Crystal; Space group; Case; Method; Theoretical Eg [eV]
In4GaP2Sb3; R3m; +2.4% biaxial strain in the (0001) plane; r²SCAN; 0.0
PbCm2S4; I-42d; -; HSE; 2.8